First-principles data

Sr2MgIn8 (P4/mmm) was studied in r2SCAN, where its elastic constant (C11) equals 62.7 GPa, its elastic constant (C12) equals 15.8 GPa, its elastic constant (C13) equals 30.3 GPa, its elastic constant (C33) equals 57.5 GPa, its elastic constant (C44) equals 26.1 GPa and its elastic constant (C66) equals 14.4 GPa.
Rb4Zr6CCl18 (C2/m, monoclinic) was studied in r2SCAN+rVV10, where its elastic constant (C44) equals 1.1 GPa, its elastic constant (C55) equals 6.9 GPa, its elastic constant (C66) equals 3.2 GPa, its elastic constant (C15) equals 2.0 GPa, its elastic constant (C25) equals -0.6 GPa and its elastic constant (C35) equals 0.1 GPa.